Calculations on beryllia (BeO) [Pbam, #55] with r2SCAN meta-GGA yield a unit-cell volume of 111.4 Å³, a number of formula units Z of 8 and a volume per atom of 6.960 Å³.
With HSE06 hybrid DFT, we obtain for CoPd2PtTe6 [R-3, #148] a conventional cell volume (hexagonal axes) of 685.8 Å³ and a number of atoms in the cell of 30.
With GGA-PBEsol, we obtain for YI3 [P63/m] a cell volume V (Z = 2) of 324.9 Å³ and a volume per atom of 40.61 Å³.
Calculations on PbZn3Se2STe [Cm, #8] with DFT-LDA yield a cell volume V of 391.1 Å³, a number of formula units Z of 2 and a volume per atom of 24.44 Å³.
With r2SCAN+rVV10, we obtain for Pb2SeI2 [P-3m1] a conventional cell volume of 183.0 Å³ and a number of formula units Z of 1.
With r2SCAN+SOC, we obtain for LaScGa2 [P4/mmm, #123] a volume of the conventional unit cell of 89.80 Å³, a number of atoms in the cell of 4 and a volume per atom of 22.45 Å³.
With r2SCAN meta-GGA, we obtain for rock-salt SnSe [Fm-3m] a unit cell volume (8 atoms) of 217.8 Å³.
Calculations on Hf2TiNiSi4 [Pm, #6] with DFT-LDA yield a conventional cell volume (Z = 1) of 119.2 Å³.